Simulation summary

MACE-MPA-0 (machine-learned potential) gives Al1 Cu2 O4 Sc1 (P-3m1) a cell volume (Z = 1) of 94.01 Å³ and a volume per atom of 11.75 Å³.
r2SCAN+rVV10 gives Cs2 F6 Ga1 Na1 (R-3m) a volume of the conventional unit cell (hexagonal axes) of 987.0 Å³, a number of atoms in the cell of 60 and a volume per atom of 16.45 Å³.